DFT results

O3-NaScO$_{2}$ by r2SCAN+rVV10 => unit-cell volume (hexagonal axes) 138.2 Å³, number of formula units Z 3
InGaSi2S2 (space group P21/m) by DFT-HSE06 => unit-cell volume 292.7 Å³, number of atoms in the cell 12
SmFe4Co (space group P-6m2) by DFT-r2SCAN => unit-cell volume (6 atoms) 89.94 Å³, volume per atom 14.99 Å³
Zr$_{3}$TiO$_{8}$ (space group I-42m) by DFT-r2SCAN => unit-cell volume 265.9 Å³, number of formula units Z 2, volume per atom 11.08 Å³
Nb2Ru (space group Fmmm) by DFT-PBEsol => unit-cell volume 194.1 Å³, number of formula units Z 4
cubic rhenium trioxide (space group Pm-3m) by DFT-PBE => unit-cell volume (4 atoms) 53.60 Å³
Mg$_{8}$S$_{5}$Se$_{2}$Te (space group P3m1) by PET-OMat-S (machine-learned potential) => unit-cell volume 404.8 Å³, number of formula units Z 1
KMnP (space group P4/nmm) by r2SCAN+rVV10 => unit-cell volume 133.7 Å³, number of formula units Z 2
Ba$_{7}$AgGa$_{5}$Se$_{15}$ (space group P31c) by r2SCAN+rVV10 => unit-cell volume 1625 Å³, number of formula units Z 2
Au$_{3}$In$_{5}$Sb (space group Imm2) by PET-OMAD-S (machine-learned potential) => unit-cell volume (Z = 2) 426.1 Å³
Zr$_{2}$RuZn$_{3}$ (space group R-3m) by DFT-r2SCAN => unit-cell volume (hexagonal axes, Z = 3) 293.8 Å³, volume per atom 16.32 Å³
IrMoO$_{5}$ (space group P2$_{1}$/c) by r2SCAN+rVV10 => unit-cell volume 315.3 Å³, number of atoms in the cell 28
WNi$_{2}$Ru (space group P4/mmm) by DFT-r2SCAN => unit-cell volume 49.92 Å³, number of atoms in the cell 4, volume per atom 12.48 Å³
Ti$_{2}$S (space group P6$_{3}$/mmc) by PET-OMAD-S (machine-learned potential) => unit-cell volume (6 atoms) 92.90 Å³
Rb2AgAuCl5F (space group Fmm2) by DFT-PBEsol => unit-cell volume (40 atoms) 1033 Å³
InCu$_{2}$Bi (space group Pmmn) by PET-OMat-S (machine-learned potential) => unit-cell volume (Z = 2) 163.6 Å³